## Zr4CrZn3 [P4/mmm]
r²SCAN results
lowest optical-branch frequency at the BZ center (negative for an imaginary mode): 56.55 cm-1